According to DFT-LDA, tetragonal HfNi2Si2 (No. 139) has a unit cell volume of 129.6 Å³, a number of formula units Z of 2 and a volume per atom of 12.96 Å³.
At the MACE-MPA-0 (machine-learned potential) level, orthorhombic MnCo2Pd4Pt (No. 42) shows a unit cell volume (32 atoms) of 464.9 Å³.
At the r2SCAN+rVV10 level, tetragonal CsLiSe (No. 129) shows a unit cell volume of 169.9 Å³ and a number of atoms in the cell of 6.
According to PBE+U, hexagonal Ba3CaMn3O9 (No. 187) has a unit cell volume of 230.6 Å³, a number of formula units Z of 1 and a volume per atom of 14.41 Å³.
At the PET-OMAD-S (machine-learned potential) level, Mg3Cu2Ag3 (C222) shows a unit cell volume (Z = 2) of 254.8 Å³ and a volume per atom of 15.93 Å³.
According to GGA-PBEsol, hexagonal Mg4CuPdGe2 (No. 187) has a unit cell volume (Z = 1) of 140.5 Å³.
According to GGA-PBE, monoclinic H3B7O9 (No. 5) has a unit cell volume (38 atoms) of 1040 Å³ and a volume per atom of 27.36 Å³.
According to PET-MAD-S 1.6 (machine-learned potential), Sc5Ag4Al (P4/mmm) has a unit cell volume (10 atoms) of 199.0 Å³.
At the GGA-PBEsol level, tetragonal Al2Ni (No. 140) shows a unit cell volume of 163.5 Å³ and a number of formula units Z of 4.
At the r²SCAN level, tetragonal IrCuIn4 (No. 123) shows a unit cell volume of 126.7 Å³, a number of atoms in the cell of 6 and a volume per atom of 21.12 Å³.
At the LAK level, tetragonal Hg5Se2Te3 (No. 119) shows a unit cell volume of 706.8 Å³, a number of formula units Z of 2 and a volume per atom of 35.34 Å³.
According to GGA-PBEsol, Y2RhSn (P21/m) has a unit cell volume of 192.2 Å³, a number of atoms in the cell of 8 and a volume per atom of 24.03 Å³.
According to HSE, cubic SrCaAuAg (No. 216) has a unit cell volume (Z = 4) of 438.9 Å³.
According to GGA-PBEsol, Ti2Ge (I4/mmm) has a unit cell volume of 188.7 Å³ and a number of atoms in the cell of 12.
At the GGA-PBE level, hexagonal PdNiSi (No. 189) shows a unit cell volume of 115.0 Å³ and a number of formula units Z of 3.
According to GGA-PBE, Al has a unit cell volume of 65.87 Å³ and a number of atoms in the cell of 4.
At the DFT-LDA level, monoclinic CCl3F3Si (No. 12) shows a unit cell volume (32 atoms) of 580.1 Å³ and a volume per atom of 18.13 Å³.
At the r²SCAN level, tetragonal Y2Pd2O5 (No. 84) shows a unit cell volume of 224.2 Å³ and a number of formula units Z of 2.
According to r²SCAN, monoclinic Bi3ScCr2O12 (No. 15) has a unit cell volume (Z = 4) of 990.7 Å³ and a volume per atom of 13.76 Å³.
At the PET-MAD-S 1.6 (machine-learned potential) level, rock-salt YN (Fm-3m) shows a unit cell volume (Z = 4) of 118.2 Å³.
According to HSE, trigonal HfSn2O6 (No. 162) has a unit cell volume (Z = 1) of 108.5 Å³ and a volume per atom of 12.05 Å³.
According to PET-MAD-S 1.6 (machine-learned potential), cubic Sn3In (No. 221) has a unit cell volume (4 atoms) of 107.4 Å³.
At the r²SCAN level, triclinic Fr2SiO2(OH)2 (No. 2) shows a unit cell volume of 307.8 Å³ and a number of formula units Z of 2.
According to r²SCAN, tetragonal Ti5MnAl2 (No. 139) has a unit cell volume (16 atoms) of 252.6 Å³.
According to PBE+U, CoFeO3 (R3c) has a unit cell volume (hexagonal axes) of 287.4 Å³ and a number of atoms in the cell of 30.
According to r2SCAN+SOC, TaVGe (Imma) has a unit cell volume of 179.8 Å³ and a number of atoms in the cell of 12.
According to HSE, cubic Ca2AgCd (No. 225) has a unit cell volume (16 atoms) of 440.0 Å³.
At the r2SCAN+D3(BJ) level, hexagonal BaHOCl (No. 186) shows a unit cell volume of 173.7 Å³ and a number of formula units Z of 2.
At the SevenNet-l3i5 (machine-learned potential) level, monoclinic K2SnBr6 (remark: doubtful: it relaxed to a cell whose proportions differ from the given one's by over 8%) shows a unit cell volume of 665.1 Å³, a number of atoms in the cell of 18 and a volume per atom of 36.95 Å³.
At the r²SCAN level, monoclinic NbRh (No. 10) shows a unit cell volume of 94.02 Å³ and a number of atoms in the cell of 6.
According to rev-vdW-DF2, tetragonal SiF4 (No. 121) has a unit cell volume of 149.4 Å³ and a number of atoms in the cell of 10.
According to SCAN+rVV10, orthorhombic Mg4Sc4ZnCu (No. 65) has a unit cell volume of 415.4 Å³ and a number of atoms in the cell of 20.